Simulation summary

| Crystal | Space group | Theory | Remark | Result |
|---|---|---|---|---|
| melt-quenched amorphous FeCoP (atomic ratio Fe:Co:P = 59:21:20) | - | DFT (r2SCAN) | a learned potential made the glass | harmonic heat capacity (100 K) 0.246 J/(g K); harmonic heat capacity (150 K) 0.340 J/(g K); harmonic heat capacity (200 K) 0.391 J/(g K); harmonic heat capacity (250 K) 0.420 J/(g K); harmonic heat capacity (300 K) 0.438 J/(g K); harmonic heat capacity (400 K) 0.458 J/(g K) |
| GeAs2Se | Pmc21, orthorhombic | optB86b-vdW | - | barrier to sliding 4.95 meV/Å² |